Computed values

orthorhombic ordered LaMg0.5Zn2.5 (Cmcm)
functional: r²SCAN
volume-normalised absorption cross-section of a small spherical particle in water over 400–700 nm: 20 μm²/μm³
volume-normalised absorption cross-section of a small spherical particle in water over 700–1350 nm: 5.3 μm²/μm³

Ca3Ag2Zn2P4 (P-3m1)
functional: HSE06
net magnetization: 0.00 Bohr magnetons per atom

hexagonal ZrAu2Al (P63/mmc), (10-10) surface plane, 7.6 Å film
functional: PBEsol
DOS within ~0.2 eV of E_F: 0.678 states/eV per atom

rhombohedral Na4AlCr3O8 (R-3m)
functional: r²SCAN+U shifted to the HSE06 gap
direct-transition absorption onset at α = 1 × 10⁴ cm⁻¹: 5.23 eV
calculated absorption edge offset above E_g: 0.26 eV
direct-transition absorption onset at α = 10 × 10⁴ cm⁻¹: 5.50 eV
α_direct at λ = 589 nm: 0.00 per μm
ideal PCE at 0.5 μm absorber thickness (direct transitions only): 0.0 %

orthorhombic Rb2MgHF3 (Immm)
functional: r²SCAN
Rb 4p orbital occupancy per atom: 6.0
centre of gravity of the occupied Rb 4p states with respect to the top of the valence band: -9.33 eV
H 1s orbital occupancy per atom: 1.7
centre of gravity of the occupied H 1s states with respect to the top of the valence band: -0.43 eV
F 2p orbital occupancy per atom: 5.8
centre of gravity of the occupied F 2p states with respect to the top of the valence band: -3.23 eV

trigonal SrCa2O3 (P-3m1), at 6 GPa
functional: LDA
low-frequency dielectric constant: 14.6

I4/mmm TiAl3(001) on Pnma BaCu2Se2(100)
functional: r²SCAN+rVV10
smallest cross-interface atomic separation: 2.33 Å
potential step due to the interface dipole: -0.21 eV

orthorhombic ordered Mg0.5Cd0.5O (Pmmn)
functional: PBEsol
hole eff. mass (directional harmonic avg.): 1.293 m0
Hill shear modulus: 71.71 GPa
Hill Young's modulus E_H: 185.6 GPa
Poisson's ratio from the Hill-averaged bulk and shear moduli: 0.294
speed of sound (longitudinal, polycrystalline): 6.297 km/s

cubic Al2CrS4 (Fd-3m)
functional: r²SCAN
EFG tensor eigenvalue V_zz for Al: -0.30 ×10²¹ V/m²
Al quadrupolar asymmetry parameter η_Q: 0.00
magnitude of the Al quadrupole coupling constant: 1.05 MHz
highest-frequency Al NQR line: 0.316 MHz
EFG tensor eigenvalue V_zz for Cr: 0.00 ×10²¹ V/m²
EFG tensor eigenvalue V_zz for S: 0.23 ×10²¹ V/m²

thortveitite (Sc2Si2O7) (C2/m), interstitial Si
functional: DD-RSH-CAM
remark: further charges may be stable
(2+/4+) CTL above the VBM: 4.43 eV
(2+/4+) CTL below the CBM: 4.28 eV
(+/2+) CTL above the VBM: 5.57 eV
(+/2+) CTL below the CBM: 3.13 eV
(0/+) CTL above the VBM: 5.90 eV
(0/+) CTL below the CBM: 2.81 eV

Cs5NbS4F2 (Amm2)
functional: r²SCAN+rVV10
Cs 5p orbital occupancy per atom: 6.0
centre of gravity of the occupied Cs 5p states with respect to the top of the valence band: -7.38 eV
Nb 4d orbital occupancy per atom: 3.8
centre of gravity of the occupied Nb 4d states with respect to the top of the valence band: -2.01 eV
S 3p orbital occupancy per atom: 4.9
centre of gravity of the occupied S 3p states with respect to the top of the valence band: -1.08 eV

orthorhombic Ba3In4Ge4 (Immm)
functional: r²SCAN
EFG tensor eigenvalue V_zz for In: -4.35 ×10²¹ V/m²
In quadrupolar asymmetry parameter η_Q: 0.68
magnitude of the In quadrupole coupling constant: 81.2 MHz
highest-frequency In NQR line: 13.0 MHz

cubic Ag6Ge4Si6P12S (I-43m), temperature: 900, bands: hse06, carriers: holes, doping: 19
functional: AMSET without the carriers' screening of phonons (r²SCAN's bands fitted to HSE06's, with spin-orbit coupling)
POP share of the total hole scattering rate at 900 K (pure crystal): 72 %
intrinsic hole–polar-phonon scattering rate at 900 K: 124.4 per ps
AMSET electrical conductivity at 900 K for a hole concentration of 10¹⁹ cm⁻³: 9 S/cm
Seebeck coefficient calculated with AMSET at 900 K and a hole concentration of 10¹⁹ cm⁻³: 622 μV/K

CeRhGe3 (I4mm)
functional: r²SCAN
relative change in magnetic moment per unit volumetric strain, (dM/M)/(dV/V): 0.61
bulk modulus −V(∂P/∂V): 105 GPa

tetragonal SrCuBi (I41md)
functional: PET-OMat-S (machine-learned potential)
lowest ω_opt(Γ) (< 0 if imaginary): 42.90 cm-1

monoclinic K4Pd2Te3Se (Cm)
functional: r²SCAN
remark: doubtful
average electron effective mass: 0.43 m0

trigonal Mg3Y3PdAuCu (P3)
functional: LDA
DOS within ~0.4 eV of E_F: 0.774 states/eV per atom

monoclinic C14H11FN2O3 (Cc)
functional: r²SCAN+rVV10
EFG tensor eigenvalue V_zz for F: 27.4 ×10²¹ V/m²
F quadrupolar asymmetry parameter η_Q: 0.20

gamma-silicon nitride (Fd-3m), +3% biaxial strain in the (111) plane, other dimensions held
functional: r²SCAN
strong-absorption onset (α = 10 μm⁻¹): 6.010 eV
spectral reflectance at 589 nm: 15.11 %
refractive index at 589 nm: 2.272
optical constant k at λ = 589 nm: 0.000
refractive index at 193 nm: 2.914
optical constant k at λ = 193 nm: 0.266
lab value: unstrained Si3N4 (amorphous): refractive index = 2.05 (298 K)

a-As47Te53
functional: r²SCAN+rVV10
remark: a learned potential made the glass
density ρ: 5.345 g/cm3
average CN: 2.52
bond length (mean): 2.640 Å
ΔE_f: 0.116 eV atom⁻¹

NiAl2 (I4/mmm)
functional: r²SCAN
r2SCAN resistivity of a square wire of width 8 nm at 300 K, including any spin-orbit correction: 15.3 uOhm cm
τ_Drude (300 K, r2SCAN, SOC-corrected where applicable): 15.7 fs
r2SCAN Ziman electron-phonon resistivity at 77 K, SOC-corrected where applicable: 0.74 uOhm cm
ω_p (r2SCAN + SOC correction, if any): 6.50 eV
temperature coefficient of the phonon-limited resistivity at 300 K (r2SCAN, with any spin-orbit correction): 0.394 % per K
ratio of worst-direction to best-direction resistivity in r2SCAN, after any SOC correction: 1.50

tetragonal Hf3Mn2Ni (P4/mmm)
functional: r²SCAN
bulk modulus B_0: 168 GPa

orthorhombic UAu2Al (Pnma)
functional: r²SCAN
nearest-neighbour bond length d(Au–Al): 2.62 Å
nearest-neighbour bond length d(U–Au): 3.06 Å

orthorhombic Sr2Cu2Ag (Immm)
functional: r²SCAN
Sr-4d N(E_F) per eV per Sr atom: 0.53
Cu-3d N(E_F) per eV per Cu atom: 0.077
Ag-4d N(E_F) per eV per Ag atom: 0.028

orthorhombic Ba3ScBi3 (Cmce)
functional: r²SCAN+rVV10 shifted to the HSE06 gap
calculated absorption edge offset above E_g: 0.17 eV
direct-transition absorption onset at α = 10 × 10⁴ cm⁻¹: 1.85 eV
α_direct at λ = 589 nm: 21 per μm
ideal PCE at 0.5 μm absorber thickness (direct transitions only): 28.3 %

tetragonal Ta4FeGa (P4/mcc)
functional: r²SCAN
density ρ: 14.35 g/cm3
ΔE vs. competing phases: 25 meV/atom
cohesive energy E_c: 6.72 eV atom⁻¹
N(E_F): 0.63 per eV per atom

amorphous Co62P24Y8Si6
functional: r²SCAN
remark: a learned potential made the glass
density ρ: 7.10 g/cm3

rhombohedral TlIn2NpI6 (R3)
functional: r²SCAN+U
m(Np): 3.87 Bohr magnetons

triclinic Sr4Zr3TiO12 (P-1)
functional: r²SCAN
bulk modulus B_0: 165 GPa

orthorhombic TiNi2 (Cmcm), +2% uniaxial strain along [010], other dimensions held
functional: r²SCAN
lowest ω_opt(Γ) (< 0 if imaginary): 116.7 cm-1

monoclinic CH8BeF4LiNO (P21/c)
functional: r²SCAN+rVV10
elastic tensor component C44: 15.4 GPa
elastic tensor component C55: 9.8 GPa
elastic tensor component C66: 7.4 GPa
elastic tensor component C15: 5.5 GPa
elastic tensor component C25: 1.1 GPa
elastic tensor component C35: 3.4 GPa

BaCdIn3 (I-4m2), +2% uniaxial strain along [100], other dimensions held
functional: PET-MAD-S 1.6 (machine-learned potential)
lowest ω_opt(Γ) (< 0 if imaginary): 27.59 cm-1